Calculated properties

Pd(100) deposited on InN(11-20), lattice match 4
functional: r2SCAN+rVV10
remark: this method failed a lab check: work of separation
work of separation: 2.39 J/m²

CrTiGeO6 (space group P42nm)
functional: r2SCAN+U
electrons per atom (filled shells, Cr 3d): 3.9
band centre from the valence band top (filled shells, Cr 3d): -3.10 eV
electrons per atom (filled shells, Ti 3d): 1.8
band centre from the valence band top (filled shells, Ti 3d): -3.76 eV
electrons per atom (filled shells, Ge 4s): 0.6
band centre from the valence band top (filled shells, Ge 4s): -8.08 eV

calcium ruthenium iridium oxide (Ca<sub>2</sub>RuIrO<sub>6</sub>) (space group C2/m)
functional: r2SCAN
elastic constant (C11): 232 GPa
elastic constant (C12): 105 GPa
elastic constant (C13): 130 GPa
elastic constant (C22): 395 GPa
elastic constant (C23): 75.0 GPa
elastic constant (C33): 370 GPa

Ru<sub>2</sub>Te<sub>3</sub>Se (space group P2<sub>1</sub>)
functional: HSE06
net moment: 0.00 μB per atom

IrCoGa2 (space group P4/mmm), (110) surface, 6.3 Å film
functional: r2SCAN+rVV10
surface energy: 1.81 J/m²

BeMg3S2Se2 (space group R3m)
functional: PBEsol
remark: without LO-TO splitting
top optical phonon: 583 cm⁻¹

rubidium copper americium chloride (Rb<sub>2</sub>CuAmCl<sub>6</sub>) (space group C2/m)
functional: HSE06
calculated least direct gap: 1.12 eV

Zr2V4Ga3N3 (space group C2/c)
functional: r2SCAN
volume: 12.8 Å³ per atom

NiRhPdGa intermetallic (space group F-43m)
functional: PBEsol+DMFT
largest lasting moment of a d shell in the paramagnet: 0.713 μB
largest instantaneous moment of a d shell: 1.164 μB

Ta<sub>0.76</sub>Hf<sub>0.24</sub>O<sub>2.38</sub> glass
functional: r2SCAN with HSE06's shift
remark: a learned potential made the glass
calculated Tauc gap: 4.769 eV
refractive index at 633 nm: 2.102

half-Heusler ZrPdPb, calculated at 600 K
functional: r2SCAN
frequency below which heat is carried (50%): 43 cm-1
frequency below which heat is carried (90%): 88 cm-1

HfHg<sub>6</sub> intermetallic (space group P4/mmm)
functional: Meep, on r2SCAN
wire-grid extinction ratio at 193 nm: 3.3 dB
wire-grid transmittance at 193 nm: 20 %